First-principles data

[r2SCAN] Fe4Ni5 in I4/mmm, no. 139: cell volume = 200.9 Å³, number of formula units Z = 2
[PET-OMat-S (machine-learned potential)] SrMgCdSbBi in Cm: volume of the conventional unit cell = 320.4 Å³, number of formula units Z = 2, volume per atom = 32.04 Å³
[PET-OMat-S (machine-learned potential)] Al4N3Sb in P-4m2, no. 115: unit cell volume = 115.6 Å³, number of atoms in the cell = 8
[r²SCAN+rVV10] Fe3TaSe5 in P-1, no. 2: cell volume V (Z = 2) = 384.5 Å³
[MACE-MPA-0 (machine-learned potential)] rock-salt TiB in Fm-3m, no. 225: volume of the conventional unit cell = 91.03 Å³, number of formula units Z = 4
[r²SCAN+rVV10] CsKI2 in Fm-3m: unit cell volume = 687.0 Å³, number of atoms in the cell = 16, volume per atom = 42.94 Å³
[r2SCAN] LaPdGe2 in Cmcm, no. 63: conventional cell volume (16 atoms) = 338.9 Å³
[r2SCAN] Be3ZnTe3S in R3m, no. 160: volume of the conventional unit cell (hexagonal axes, Z = 3) = 521.9 Å³, volume per atom = 21.74 Å³
[r²SCAN+D3(BJ)] InSbTe3 in Cmm2, no. 35: volume of the unit cell (Z = 4) = 649.8 Å³
[r2SCAN] Cu3ScS3 in R-3, no. 148: unit cell volume (hexagonal axes, Z = 6) = 681.2 Å³
[PBE+U] Ba3Fe2WO9 in P63mc, no. 186: cell volume = 421.5 Å³, number of formula units Z = 2, volume per atom = 14.05 Å³
[PBE] ordered Cs0.75Na0.25Sn in C2/c, no. 15: volume of the conventional unit cell = 1709 Å³, number of atoms in the cell = 32
[PET-MAD-S 1.6 (machine-learned potential)] Zr5SiN8 in I-4, no. 82: cell volume = 370.9 Å³, number of atoms in the cell = 28
[r2SCAN] Y6RuO12 in R-3, no. 148: volume of the unit cell (hexagonal axes) = 765.5 Å³, number of atoms in the cell = 57, volume per atom = 13.43 Å³
[r2SCAN] TiVC in R3m, no. 160: unit cell volume (hexagonal axes) = 108.2 Å³, number of atoms in the cell = 9, volume per atom = 12.02 Å³
[HSE06] TlAsS2 in P21/c: conventional cell volume (32 atoms) = 903.4 Å³, volume per atom = 28.23 Å³
[r2SCAN] TiVInC in P-6m2, no. 187: cell volume = 113.2 Å³, number of formula units Z = 2
[PET-OMat-S (machine-learned potential)] GaAl3N2SbAs in Cm, no. 8: cell volume V (Z = 2) = 288.9 Å³, volume per atom = 18.06 Å³
[TM] Hf4RhAu in P4/mmm, no. 123: cell volume (Z = 1) = 114.7 Å³
[r²SCAN+D3(BJ)] ordered GaSe0.75S0.25 in P3m1, no. 156: conventional cell volume = 189.9 Å³, number of atoms in the cell = 8
[rev-vdW-DF2] HfTiZr2Te8 in C2, no. 5: unit-cell volume = 695.9 Å³, number of formula units Z = 2
[r2SCAN] Ho3TaN4 in Pm-3m, no. 221: conventional cell volume = 104.6 Å³, number of formula units Z = 1, volume per atom = 13.07 Å³
[r2SCAN] HfZr2Ni9 in P4/mmm, no. 123: volume of the conventional unit cell = 153.1 Å³, number of atoms in the cell = 12, volume per atom = 12.76 Å³
[PBEsol] PtPd2Ga in Fmmm, no. 69: volume of the conventional unit cell = 467.2 Å³, number of atoms in the cell = 32
[HSE12] L12 TaAl3: volume of the unit cell = 62.57 Å³, number of atoms in the cell = 4, volume per atom = 15.64 Å³
[SevenNet-l3i5 (machine-learned potential)] Au2SbBi in P4/mmm, no. 123: unit cell volume (4 atoms) = 98.56 Å³
[r2SCAN] ordered In0.5Ga0.5S in Pmn21, no. 31: unit cell volume = 184.7 Å³, number of atoms in the cell = 8
[PET-OMat-S (machine-learned potential)] TiPdSi2 in Pmc21: cell volume = 119.6 Å³, number of atoms in the cell = 8, volume per atom = 14.95 Å³
[r²SCAN+U] LuCoO3 perovskite: cell volume (Z = 4) = 199.0 Å³
[r2SCAN] La2Ni4GeAs3 in P-4m2, no. 115: volume of the unit cell (10 atoms) = 169.6 Å³
[HSE06] CdBiP in I212121: volume of the conventional unit cell (12 atoms) = 331.9 Å³, volume per atom = 27.65 Å³
[PBEsol] LiBO2 in P21/c: unit-cell volume = 148.1 Å³, number of atoms in the cell = 16